{"compound": "Tl2In10Sn3Te19", "space_group": "C2", "method": "Boltzmann equation in r2SCAN+rVV10", "relative coherence contribution to the lattice thermal conductivity at 300 K (dispersion-corrected r2SCAN) [%]": 40, "lattice thermal conductivity anisotropy ratio κ_max/κ_min at 300 K (BTE, r2SCAN)": 1.45, "r2SCAN BTE phonon thermal conductivity κ_ph in the direction of poorest heat conduction at 300 K [W/m·K]": 0.22, "r2SCAN+vdW average phonon linewidth-to-frequency ratio at 300 K [%]": 2.8, "average lattice thermal conductivity at 300 K from the Boltzmann transport equation with r2SCAN [W/m·K]": 0.25}
{"compound": "Cs2CdGeSe4", "space_group": "I-42m", "method": "Boltzmann equation in r2SCAN+rVV10", "relative coherence contribution to the lattice thermal conductivity at 300 K (dispersion-corrected r2SCAN) [%]": 8.00, "lattice thermal conductivity anisotropy ratio κ_max/κ_min at 300 K (BTE, r2SCAN)": 2.83, "r2SCAN BTE phonon thermal conductivity κ_ph in the direction of poorest heat conduction at 300 K [W/m·K]": 0.76, "r2SCAN+vdW average phonon linewidth-to-frequency ratio at 300 K [%]": 2.8, "average lattice thermal conductivity at 300 K from the Boltzmann transport equation with r2SCAN [W/m·K]": 1.21}